YSc2Cu3 (space group P4/mmm) was studied in DFT-r2SCAN, where its real part of the dielectric function at 633 nm equals -2.3 and its Im(ε) at 633 nm equals 6.8.
CuAg3Zn4 (space group P4/mmm) was studied in DFT-r2SCAN, where its real part of the dielectric function at 633 nm equals -11 and its Im(ε) at 633 nm equals 5.5.